Simulation summary

When a P4/mbm Nb3B2(100)/P21/c lanthanum oxyorthosilicate (010) stack is calculated with r²SCAN+rVV10, the minimum interfacial distance is 2.12 Å and the dipole-induced potential shift at the interface is 1.64 eV.

We ran r²SCAN+rVV10 on a P42/mnm iridium oxide (100)/P42/mnm zinc antimonate (100) stack and found that its minimum interfacial distance is 1.99 Å and its dipole-induced potential shift at the interface is -0.331 eV.

We ran r²SCAN+rVV10 on an I4/mmm molybdenum disilicide (101)/C2/m alumina(100) stack and found that its minimum interfacial distance is 2.93 Å and its dipole-induced potential shift at the interface is 0.38 eV.

When a Pa-3 palladium diarsenide (100)/I4/mmm tin(IV) fluoride (001) stack is calculated with r²SCAN+rVV10, the minimum interfacial distance is 2.58 Å and the dipole-induced potential shift at the interface is -1.83 eV.

We ran r²SCAN+rVV10 on P21/m MoTe2(001) on Pmn21 Ag3PS4(110) and found that its minimum interfacial distance is 2.84 Å and its dipole-induced potential shift at the interface is -0.748 eV.

When P-6m2 NbN(10-10) on C2/m Ga2O3(100) is calculated with r²SCAN+rVV10, the minimum interfacial distance is 1.96 Å and the dipole-induced potential shift at the interface is 0.492 eV.

When a P3221 silica(01-11)/I4/mmm Ca4P2O(001) stack is calculated with r²SCAN+rVV10, the minimum interfacial distance is 2.09 Å.

We ran r²SCAN+rVV10 on a P21212 Pd7Se4(010)/P-3m1 BaMg2P2(10-11) stack and found that its minimum interfacial distance is 2.32 Å and its dipole-induced potential shift at the interface is 1.34 eV.